Calculated properties

GGA-PBEsol run on HgS (mercury(II) sulfide) (P6_3mc) finished: density = 7.564 g/cm³, mean distance to the nearest neighbour = 2.549 Å, lattice constant a = 4.165 Å, lattice constant c = 13.60 Å, mean distance from the Hg site to its 4 nearest neighbours = 2.550 Å [experimental value: HgS (phase not stated): density = 8.1 g/cm³ (given as specific gravity)]
r²SCAN+rVV10 run on Pb2CrO5 (C2/m) finished: density = 7.21 g/cm³, energy above competing phases = -31 meV/atom, cohesive energy = 4.72 eV/atom [experimental value: density = 7.01 g/cm³ (phoenicochroite)]
GGA-PBEsol run on Lu3ScO6 (R-3) finished: density = 8.38 g/cm³
r²SCAN run on CuMg2Mn3O8 (Cm) finished: density = 4.68 g/cm³, cohesive energy = 5.01 eV/atom
r²SCAN+U run on Li2FeSiO4 (lithium iron orthosilicate) (P2/c) finished: density = 3.94 g/cm³, energy above competing phases = 126 meV/atom
r²SCAN run on Lu2Ge2O7 (lutetium digermanate) (C2/m) finished: density = 6.76 g/cm³, cohesive energy = 6.11 eV/atom
r²SCAN run on TlCrOF2 (P4/mmm) finished: density = 7.97 g/cm³, cohesive energy = 4.21 eV/atom
r²SCAN+rVV10 run on KHSO4 (monopotassium sulfate) (P2_12_12_1) finished: density = 2.48 g/cm³, energy above competing phases = 17 meV/atom, cohesive energy = 4.22 eV/atom [experimental value: KHSO4 (Pbca): density = 2.4 g/cm³ (293 K)]
r²SCAN run on CaSiF6 (calcium fluosilicate) (Fm-3m) finished: density = 2.473 g/cm³, mean distance to the nearest neighbour = 1.763 Å, lattice constant a = 7.879 Å, mean distance from the Si site to its 6 nearest neighbours = 1.693 Å [experimental value: CaSiF6 (tetragonal): density = 2.662 g/cm³]
r²SCAN run on K2CoCuH6 (Fm-3m) finished: density = 3.41 g/cm³, cohesive energy = 2.49 eV/atom
r²SCAN run on Sr2SiO4 (distrontium silicate) (Pnma) finished: density = 3.96 g/cm³, cohesive energy = 6.05 eV/atom [experimental value: density = 4.5 g/cm³ (orthorhombic, 298 K)]
GGA-PBE run on CeThP2 (P4/mmm) finished: density = 7.24 g/cm³, energy above competing phases = -14 meV/atom, cohesive energy = 5.97 eV/atom, states at Fermi level = 1.43 per eV per atom
r²SCAN+rVV10 run on thallium monofluoride-I (P4/nmm) finished: density = 8.66 g/cm³, energy above competing phases = 19 meV/atom, cohesive energy = 3.49 eV/atom [experimental value: TlF (Pbcm): density = 8.23 g/cm³ (277 K), cohesive energy = 582 kJ/mol (heats of formation)]
r²SCAN run on Ce3ZrO8 (P4/mmm) finished: density = 6.93 g/cm³, energy above competing phases = 48 meV/atom, cohesive energy = 7.04 eV/atom
r²SCAN+U run on Sr2CoO4 (I4/mmm) finished: density = 5.38 g/cm³, energy above competing phases = 5 meV/atom, states at Fermi level = 0.09 per eV per atom
r²SCAN run on KBa2TaO5 (P4/nmm) finished: density = 6.14 g/cm³, cohesive energy = 5.90 eV/atom
r²SCAN run on IrPt2B3 (P-3m1) finished: density = 15.05 g/cm³, energy above competing phases = 52 meV/atom, cohesive energy = 6.35 eV/atom, states at Fermi level = 0.28 per eV per atom
r²SCAN run on Sc2PtSn (P2_1/m) finished: density = 8.06 g/cm³, energy above competing phases = -16 meV/atom, cohesive energy = 5.29 eV/atom, states at Fermi level = 0.19 per eV per atom
r²SCAN run on V3Ni4P4 (Pm) finished: density = 6.25 g/cm³, cohesive energy = 4.97 eV/atom, states at Fermi level = 0.334 per eV per atom
r²SCAN run on Y2CoGa (Fm-3m) finished: density = 5.91 g/cm³, cohesive energy = 4.36 eV/atom, states at Fermi level = 0.41 per eV per atom
DFT-LDA run on ThRu (Pm-3m) finished: density = 13.15 g/cm³, states at Fermi level = 0.81 per eV per atom
r²SCAN run on CaBe2Sb2 (P-3m1) finished: density = 4.52 g/cm³, energy above competing phases = 46 meV/atom, cohesive energy = 3.35 eV/atom
r²SCAN run on Sr2MnZrO6 (C2/m) finished: density = 5.61 g/cm³, energy above competing phases = -2 meV/atom, cohesive energy = 6.07 eV/atom
r²SCAN+U run on Rb3CrF6 (Fm-3m) finished: density = 3.81 g/cm³